DFT results

Within hybrid DFT (HSE06), rhombohedral FeGaSe8V3 (R3m) is found to have a theoretical band gap of 0.00 eV.
Within AM05, orthorhombic HfRhSi2 (Pmn2_1) is found to have a theoretical band gap of 0.00 eV.